Sc8Te (P-62m); DFT-r2SCAN (remark: metallic, and in good metals electrons carry most of the heat); Wiedemann–Franz estimate of κ_e at room temperature 7.3 W/mK; Pugh's ductility index (B/G) 1.39; longitudinal speed of sound 5.67 km/s; speed of sound (transverse waves) 3.43 km/s; average sound velocity 3.80 km/s; Debye temperature 389 K; theoretical minimum κ_L 0.83 W/mK
RbOH (P21/m); DFT-r2SCAN; DOS effective mass m_d* of the conduction band 0.44 m₀; conduction band effective density of states N_c at room temperature 7.4e+18 cm^-3; energy separation between the two lowest conduction bands 1.80 eV; valence-band hole effective mass 2.7 m₀; hole density-of-states effective mass 3.6 m₀; 300 K effective density of valence-band states N_V 1.7e+20 cm^-3
Hg4MnSe5 (I-4); r2SCAN+rVV10; net spin moment 0.0 μ_B/atom
Zr2Fe3Si4 (Cmce); DFT-r2SCAN; mean atomic volume 14 Å³ per atom